DFT results

At the LDA level, Mg2Zn3SSe4 [R3m, No. 160] shows a cell volume (hexagonal axes) of 674.3 Å³ and a number of atoms in the cell of 30. At the r²SCAN+rVV10 level, Rb2Al2Sb3 [C2/m, No. 12] shows a cell volume (Z = 4) of 948.6 Å³.